DFT results

r2SCAN+rVV10 gives scheelite-type NH4ReO4 [I41/a] a ΔE(VB1–VB2) of 0.00 eV.
r2SCAN+rVV10 gives As2 F8 Pd1 [C2/m, #12] a ΔE(VB1–VB2) of 0.41 eV.
r2SCAN+rVV10 predicts that C7H8CuIN2O [P-1, #2] has a ΔE(VB1–VB2) of 0.00 eV.
r2SCAN+rVV10 gives C15H19NO [P-1, #2] a ΔE(VB1–VB2) of 0.24 eV.